{"formula": "Na6Cu3Ti2SnO12", "sg": "C2/m", "xc": "DFT-r2SCAN", "frequency of the lowest-lying optic mode at the zone centre [cm⁻¹]": 119}
{"formula": "Gd₂O₃", "sg": "C2/m, monoclinic", "xc": "DFT-r2SCAN", "frequency of the lowest-lying optic mode at the zone centre [cm⁻¹]": 31}
{"formula": "Fe₂LaGeC", "sg": "Cmcm, orthorhombic", "xc": "DFT-r2SCAN", "frequency of the lowest-lying optic mode at the zone centre [cm⁻¹]": 103, "maximum zone-center phonon frequency without the nonanalytic correction [cm⁻¹]": 690}